Calculated properties

According to DFT-HSE06, Sr4GeS5 (I4) has a conventional cell volume (Z = 2) of 530.2 Å³.
According to PET-OMat-S (machine-learned potential), Nb6V4CrFe (C2/m) has a conventional cell volume of 371.1 Å³ and a number of atoms in the cell of 24.
According to DFT-r2SCAN, Ag2ZnGa (Fmmm) has a conventional cell volume of 259.3 Å³, a number of formula units Z of 4 and a volume per atom of 16.21 Å³.
According to DFT-r2SCAN, MoRu3Ge2 (P4/mmm) has a conventional cell volume of 83.27 Å³ and a number of formula units Z of 1.
At the DFT-r2SCAN level, WAlSeS3 (Amm2) shows a conventional cell volume of 238.4 Å³ and a number of formula units Z of 2.
At the DFT-r2SCAN level, CsF2 (I4/mmm) shows a conventional cell volume (6 atoms) of 126.9 Å³.
According to DFT-PBEsol, URhSn5 (P4/mmm) has a conventional cell volume (7 atoms) of 158.6 Å³ and a volume per atom of 22.66 Å³.
According to DFT-r2SCAN, LiAgTe (Pnma) has a conventional cell volume of 272.2 Å³ and a number of formula units Z of 4.
At the DFT-r2SCAN level, PuTi2O6 (C2/m) shows a conventional cell volume of 222.1 Å³ and a number of atoms in the cell of 18.
According to r²SCAN+rVV10, BaSb2Cl12 (P1) has a conventional cell volume (Z = 1) of 421.8 Å³.
According to PET-MAD-S 1.6 (machine-learned potential), Cd3AsBi (Cmme) has a conventional cell volume of 574.2 Å³, a number of formula units Z of 4 and a volume per atom of 28.71 Å³.
According to DFT-PBE, TaPbSe2 (P-6m2) has a conventional cell volume of 99.87 Å³ and a number of formula units Z of 1.
According to r²SCAN+rVV10, Li2Mo3Te4 (R3) has a conventional cell volume (hexagonal axes, 54 atoms) of 1229 Å³ and a volume per atom of 22.76 Å³.
At the DFT-PBEsol level, HfTiN2 (Pmmn) shows a conventional cell volume of 83.28 Å³ and a number of formula units Z of 2.
According to DFT-r2SCAN, Ca3SbBr3 (Pm-3m) has a conventional cell volume (7 atoms) of 228.1 Å³.
According to SG4, CuSe2F (C2221) has a conventional cell volume (16 atoms) of 280.8 Å³.